r2SCAN+rVV10 run on MoRuBe (Pnma, #62) finished: total magnetic moment per formula unit = 0.00 μB
DFT-r2SCAN run on GdIn3 (Pm-3m, #221) finished: total magnetic moment per formula unit = 0.00 μB